compound	symmetry	method	result
MnGaAlSe4	I-4	r2SCAN+rVV10	DOS effective mass md* of the conduction band 1.4 mₑ; effective DOS Nc (T = 300 K) 4.2e+19 cm^-3; CB1–CB2 separation within the CBM spin channel 0.20 eV; effective mass of holes 1.9 mₑ; valence band DOS mass 3.1 mₑ; valence band effective density of states Nv at 300 K 1.4e+20 cm^-3
C14H16BrNO4	P2_1, No. 4	r2SCAN+rVV10	DOS effective mass md* of the conduction band 7.9 mₑ; effective DOS Nc (T = 300 K) 5.6e+20 cm^-3; energy separation between the two lowest conduction bands 0.00 eV; effective mass of holes 3.0 mₑ; valence band DOS mass 5.4 mₑ; valence band effective density of states Nv at 300 K 3.2e+20 cm^-3